{"compound": "RbNa4AuP2", "space_group": "R-3m, no. 166", "method": "GGA-PBEsol", "elastic constant C13 [GPa]": 5.57, "elastic constant C33 [GPa]": 31.16, "elastic constant C44 [GPa]": 6.62, "Poisson's ratio (Hill average)": 0.282, "longitudinal speed of sound in a polycrystal [km/s]": 3.158, "transverse speed of sound in a polycrystal [km/s]": 1.740}